Q: What does r²SCAN with HSE06's shift give for amorphous SiO2–MgO (68 mol% SiO2, 32 mol% MgO) (remark: a learned potential made the glass)?
A: The computed Tauc gap is 6.148 eV and the refractive index at 633 nm is 1.540.